First-principles data

rankinite (Ca3Si2O7) was studied in DFT-r2SCAN, where its max. phonon frequency equals 1057 1/cm, its highest LO phonon frequency at Γ equals 1057 1/cm, its average phonon frequency ⟨ω⟩ equals 429 1/cm, its Debye temperature ΘD based on the mean phonon frequency ⟨ω⟩ equals 822 K, its largest gap in the vibrational density of states (VDOS) equals 164 1/cm and its phonon zero-point energy EZP equals 79.7 meV atom⁻¹.

Within DFT-r2SCAN, Ti2Ga3 in P4/m is found to have a max. phonon frequency of 303 1/cm, an average phonon frequency ⟨ω⟩ of 188 1/cm, a Debye temperature ΘD based on the mean phonon frequency ⟨ω⟩ of 361 K, a largest gap in the vibrational density of states (VDOS) of 0 1/cm, a phonon zero-point energy EZP of 35.0 meV atom⁻¹ and a heat capacity per unit mass at constant volume and 298 K of 0.380 kJ/(kg K).

Within r2SCAN+rVV10, Bi2TeSe2 in R3m is found to have a max. phonon frequency of 172 1/cm, a highest LO phonon frequency at Γ of 171 1/cm, an average phonon frequency ⟨ω⟩ of 94 1/cm, a Debye temperature ΘD based on the mean phonon frequency ⟨ω⟩ of 181 K, a largest gap in the vibrational density of states (VDOS) of 0 1/cm and a phonon zero-point energy EZP of 17.5 meV atom⁻¹.

Within DFT-r2SCAN, Fe5Ni2 in I4/mmm is found to have a max. phonon frequency of 313 1/cm, an average phonon frequency ⟨ω⟩ of 211 1/cm, a Debye temperature ΘD based on the mean phonon frequency ⟨ω⟩ of 404 K, a largest gap in the vibrational density of states (VDOS) of 0 1/cm, a phonon zero-point energy EZP of 39.2 meV atom⁻¹ and a heat capacity per unit mass at constant volume and 298 K of 0.401 kJ/(kg K).

Within r2SCAN+rVV10, FrK2Au3Bi2 in R-3m is found to have a max. phonon frequency of 167 1/cm, a highest LO phonon frequency at Γ of 167 1/cm, an average phonon frequency ⟨ω⟩ of 73 1/cm, a Debye temperature ΘD based on the mean phonon frequency ⟨ω⟩ of 140 K, a largest gap in the vibrational density of states (VDOS) of 18 1/cm and a phonon zero-point energy EZP of 13.5 meV atom⁻¹.

Within DFT-r2SCAN, AgBi2O4 in P4/ncc is found to have a max. phonon frequency of 569 1/cm, an average phonon frequency ⟨ω⟩ of 263 1/cm, a Debye temperature ΘD based on the mean phonon frequency ⟨ω⟩ of 504 K, a largest gap in the vibrational density of states (VDOS) of 0 1/cm, a phonon zero-point energy EZP of 48.8 meV atom⁻¹ and a heat capacity per unit mass at constant volume and 298 K of 0.251 kJ/(kg K).

BN in F-43m was studied in DFT-r2SCAN, where its max. phonon frequency equals 1302 1/cm, its highest LO phonon frequency at Γ equals 1302 1/cm, its average phonon frequency ⟨ω⟩ equals 857 1/cm, its Debye temperature ΘD based on the mean phonon frequency ⟨ω⟩ equals 1645 K, its largest gap in the vibrational density of states (VDOS) equals 0 1/cm and its phonon zero-point energy EZP equals 159.4 meV atom⁻¹. Experiment gives BN (F-43m) a zone-centre LO phonon of 1305 cm⁻¹ (cubic, zero-pressure intercept of linear pressure fit, Raman spectroscopy) and a Debye temperature of 1700 K (zincblende).

Ti6C2N in P4_2/mnm was studied in DFT-r2SCAN, where its max. phonon frequency equals 691 1/cm, its average phonon frequency ⟨ω⟩ equals 360 1/cm, its Debye temperature ΘD based on the mean phonon frequency ⟨ω⟩ equals 691 K, its largest gap in the vibrational density of states (VDOS) equals 94 1/cm, its phonon zero-point energy EZP equals 67.0 meV atom⁻¹ and its heat capacity per unit mass at constant volume and 298 K equals 0.529 kJ/(kg K).